Formula  Space group  System  Method  Remark  Result
Li₄PdP₂S₈  P1̄  -  r2SCAN + SOC  -  valence-band spin splitting Δv 0.00 meV; valence-band spin-splitting strength αv 0.00 eV Å; conduction-band spin splitting 0.00 meV; k-linear conduction-band spin-splitting coefficient 0.00 eV Å
V₃C₂N  C2/m  -  GFN1-xTB (tight binding)  -  maximum zone-centre vibrational frequency of the computational cell 518.8 1/cm
Ga(100)/PbSe(111) interface  -  -  r2SCAN+rVV10  this method failed a lab check: work of separation  work of separation 0.56 J m⁻²
HoTe3  Cmcm  electrons  r2SCAN + SOC  The undoped crystal's own electrons and holes change the coefficient by 10 μV/K or more up to 10²¹ per cm³ at 300 K, up to 10²¹ at 600 K and up to 10²¹ at 900 K, and the second set's often at heavier doping and lower temperature too. Those values hang on the overlap, and on giving electrons and holes the same relaxation time. r2SCAN can close a real gap  thermopower S with 1e+18 carriers/cm³ at 900 K -9 μV/K; thermopower S with 1e+19 carriers/cm³ at 900 K -9 μV/K; thermopower S with 1e+20 carriers/cm³ at 900 K -8 μV/K; thermopower S with 1e+21 carriers/cm³ at 900 K -6 μV/K
CsTlRuF₆  Imm2  -  r²SCAN  -  first-neighbor distance r(Ru–F) 1.88 Å; first-neighbor distance r(Tl–F) 2.63 Å; first-neighbor distance r(Cs–F) 3.03 Å
Cu2PuO2(PO4)2  C2/m  -  r²SCAN  -  net magnetic moment μ 0.00 μB per atom
Ca(HSeO3)2·H2O  P-1  electrons  HSE06 + SOC  -  thermopower S with 1e+18 carriers/cm³ at 900 K -706 μV/K; thermopower S with 1e+19 carriers/cm³ at 900 K -508 μV/K; thermopower S with 1e+20 carriers/cm³ at 900 K -310 μV/K; thermopower S with 1e+21 carriers/cm³ at 900 K -117 μV/K
changchengite (BiIrS)  -  -  r²SCAN  -  EFG tensor eigenvalue Vzz for Bi 105 ×10²¹ V/m²; EFG asymmetry parameter η at the Bi site 0.00; size of the Bi NMR quadrupolar coupling CQ 1075 MHz; highest nuclear quadrupole resonance frequency of bismuth 179 MHz; EFG tensor eigenvalue Vzz for S -0.70 ×10²¹ V/m²; EFG asymmetry parameter η at the S site 0.00
Ba₂ZnBi₂(011)/InSe(0001) (P6̄m2) interface  -  -  r2SCAN+rVV10  -  work of separation 0.32 J m⁻²; minimum distance across the interface d_min 2.46 Å; interfacial dipole -0.80 eV
MgAl10O16  R3m  H substituting for O (site 1 of 8), 1 in 16  GGA-PBEsol  -  calculated maximum bandgap in the neighbourhood of the Fermi energy 3.012 eV; calculated E_gap (HOMO-LUMO) 0.178 eV
NaRhGa  P4/nmm  -  MACE-MPA-0 (machine-learned potential)  -  E_form -0.37 eV/atom
FeNi2Pd8  C2/m  -  r²SCAN  -  N(EF) 0.75 per eV per atom
YNi₅As₂  Immm  -  r²SCAN  -  maximum ρλ over the transport axes 16.2 ×10⁻¹⁶ Ω m²; spin polarisation of the current 46 %
diindium pentatelluride(I)  -  -  r2SCAN+rVV10 and r2SCAN  -  max. thickness-shear k² 18.2 %; maximum effective transverse piezoelectric stress constant of a clamped thin film 1.32 C/m²; largest energy harvesting figure of merit e31,f²/ε 5.8 GPa
GdBiO₂I₂  P4mm  -  r2SCAN+rVV10  -  hole effective mass in the ab plane 0.48 m₀
Cs₃SbS₃  P2₁3  -  r2SCAN+rVV10 and r2SCAN  -  frequency ω of the strongest infrared-active mode 300 1/cm; integrated molar absorption coefficient of the strongest IR band 568 km/mol; sum of IR intensities 1238 km/mol; maximum polar-mode LO frequency ωLO 342 1/cm
Rh₄CuGe₂  R3̄m  -  r²SCAN  -  size of the Ge NMR quadrupolar coupling CQ 3.22 MHz; highest nuclear quadrupole resonance frequency of germanium 0.537 MHz
Li₂BeSnTe₄  I4̄  -  MACE-MPA-0 (machine-learned potential)  -  lowest zone-center optical phonon frequency (negative if imaginary) 55.06 1/cm
Cd₄HgZnTe₆  P3m1  -  r²SCAN  -  calculated bandgap energy 0.68 eV
BaZn₂Hf₂O₇  I4/mmm  -  r²SCAN  -  size of the Zn NMR quadrupolar coupling CQ 11.0 MHz; highest nuclear quadrupole resonance frequency of zinc 3.31 MHz; EFG tensor eigenvalue Vzz for Hf 3.36 ×10²¹ V/m²; EFG asymmetry parameter η at the Hf site 0.02; size of the Hf NMR quadrupolar coupling CQ 274 MHz; highest nuclear quadrupole resonance frequency of hafnium 58.7 MHz
Si₀.₉Zr₀.₁O₀.₁₉₆N₁.₂₀₃ glass  -  -  r2SCAN with HSE06's shift  a learned potential made the glass  calculated optical band gap (Tauc) 3.728 eV; refractive index (633 nm) 2.078
In₂AlNAs₂  Imm2  -  PET-OMat-S (machine-learned potential)  -  isotropic shear modulus μ (Hill approximation) 13.35 GPa; Young's modulus (Voigt–Reuss–Hill average) 37.73 GPa; Voigt-Reuss-Hill Poisson ratio ν_VRH 0.413; calculated Vickers hardness (empirical relation) 2.016 GPa; polycrystalline longitudinal elastic wave velocity vl 4.123 km/s; polycrystalline transverse sound velocity 1.585 km/s
Cu₂HfI₆  P2₁/c  -  r²SCAN  -  clamped-ion permittivity ε∞ computed with the r2SCAN functional 4.95
La₂NiRh  Fm3̄m  -  r²SCAN  -  per-atom electron population of the occupied Rh(4d) states 8.4; rhodium 4d band centre (filled states only, Fermi level at zero) -2.34 eV
Hf₄AgIn₃  I4/mmm  +1% biaxial strain in the (100) plane  mBEEF  -  average DOS within approximately ±0.2 eV of the Fermi level 0.726 states/eV per atom
Zn2SeCl2  P-3m1  -  DFT-LDA  without LO-TO splitting  highest Γ-point phonon frequency 268 1/cm
KAcSe₄  P4/nbm  -  r2SCAN+rVV10  -  EFG tensor eigenvalue Vzz for K -0.34 ×10²¹ V/m²; EFG asymmetry parameter η at the K site 0.00; size of the K NMR quadrupolar coupling CQ 0.490 MHz; highest nuclear quadrupole resonance frequency of potassium 0.245 MHz; EFG tensor eigenvalue Vzz for Ac 1.43 ×10²¹ V/m²; EFG asymmetry parameter η at the Ac site 0.00
magnesium germanium phosphide  P4̄m2  conduction electrons  HSE06 + SOC  -  peak thermoelectric power factor per relaxation time at 300 K 5.8 ×10¹⁰ W/(m K² s); peak thermoelectric power factor per relaxation time at 600 K 23 ×10¹⁰ W/(m K² s); peak thermoelectric power factor per relaxation time at 900 K 56 ×10¹⁰ W/(m K² s)
PbTiF₅  C2/c  -  r2SCAN+U  -  conduction-band effective mass 33.00 m₀
NiRhPt  Cmcm  -  r²SCAN  -  reflectivity (450 nm) 69 %; reflectivity (550 nm) 72 %; reflectivity (633 nm) 73 %; reflectivity (650 nm) 74 %
NaReCl₆  R3̄  -  PET-OMat-S (machine-learned potential)  -  volume per atom 31.4 Å³/atom
Sc₂MnPd₅  Pbam  -  r²SCAN  -  logarithmic volume derivative of the magnetic moment 0.17; bulk modulus (K) 144 GPa